DFT results

Within r2SCAN+rVV10 with HSE06 band edges, a Se substitutional on Br (SeBr) in beta-zirconium nitride bromide (defect formation energy minimized over growth conditions) (remark: further charges may be stable) is found to have an energy of formation for net charge +2 with the electron chemical potential at the VBM of 1.75 eV, an energy of formation for net charge +1 with the electron chemical potential at the VBM of 1.67 eV, an energy of formation for net charge 0 with the electron chemical potential at the VBM of 1.49 eV and an energy of formation for net charge -1 with the electron chemical potential at the VBM of 2.18 eV.
Within r2SCAN+rVV10, CdMgTe2 [Cm, No. 8] (300 K) is found to have a κ_L along a of 4.0 W m⁻¹ K⁻¹, a lattice thermal conductivity along [010] of 4.5 W m⁻¹ K⁻¹ and a lattice part of the thermal conductivity along c of 4.1 W m⁻¹ K⁻¹.
Ag-site Er in delafossite AgRhO2 [R-3m] (in the growth that favours it most) was studied in r2SCAN with HSE06 band edges (remark: further charges may be stable), where its energy of formation for net charge +2 with the electron chemical potential at the VBM equals 3.04 eV and its energy of formation for net charge +1 with the electron chemical potential at the VBM equals 4.86 eV.
Within r²SCAN, Pd4MgSr2Ge3 [P-4m2, No. 115] is found to have a ⟨q_Bader⟩(Sr) of 1.40 e, a ⟨q_Bader⟩(Mg) of 1.50 e, a ⟨q_Bader⟩(Pd) of -0.94 e and a ⟨q_Bader⟩(Ge) of -0.18 e.
La8PTe4S3 [R-3m, No. 166] was studied in r2SCAN+rVV10, where its bulk resistivity times mean free path along the axis where the product is largest equals 83.3 ×10⁻¹⁶ Ω m².
ZnFeSb2 [P-3m1, No. 164] was studied in r²SCAN, where its EFG tensor eigenvalue V_zz for Sb equals 5.48 ×10²¹ V/m², its asymmetry parameter η of the Sb EFG tensor equals 0.07, its Sb quadrupolar coupling constant C_Q (absolute value) equals 72.0 MHz and its highest Sb NQR frequency equals 21.6 MHz.
Within r²SCAN, BiRh2La [Pnma, No. 62] is found to have an average Bader volume per La atom of 21.0 Å3, an average Bader volume per Rh atom of 20.0 Å3 and an average Bader volume per Bi atom of 25.5 Å3.
Within PET-OMAD-S (machine-learned potential), AlYO2S [P4mm, No. 99] is found to have an elastic constant C44 of 36.32 GPa, a polycrystalline Poisson's ratio ν (Hill average) of 0.282, a polycrystalline longitudinal sound velocity of 6.906 km/s, a speed of sound (shear waves, polycrystal) of 3.804 km/s and a Debye temperature Θ_D from the average sound velocity of 519.0 K.